Calculations on Ni₁₄VTa (P4/mmm, No. 123) with r²SCAN yield an absolute value of the spin moment μ_S at the V site (SOC included) of 0.51 μ_B and a spin contribution to the total magnetic moment with SOC of 4.56 μB per formula unit. Calculations on KInPaCl6 (P-31c) with r2SCAN+rVV10 yield an absolute value of the spin moment μ_S at the Pa site (SOC included) of 0.86 μ_B and a spin contribution to the total magnetic moment with SOC of 0.93 μB per formula unit.